Simulation summary

r2SCAN+U, at the ground state's structure predicts that Li2SrAl2O2N2 (P42/m) has an estimated depth of the Ce³⁺ 5d level below the conduction band edge of 1.53 eV.